1. TiFe$_2$Ga (P4/mmm, tetragonal): rVV10 (remark: another spin order may be lower) magnetic moment per formula unit 0.84 μB
2. VPt2Te6 (C2/m): r2SCAN+rVV10 (remark: another spin order may be lower) net moment per formula unit 2.08 μB
3. U$_3$Pt$_2$Si$_4$ (P$\bar{6}$2m, hexagonal): r²SCAN (remark: the magnetic order is undecided) magnetic moment per formula unit 2.72 μB
4. MnPtGe (P$\bar{6}$m2, hexagonal): r²SCAN total magnetic moment per formula unit 3.96 μ_B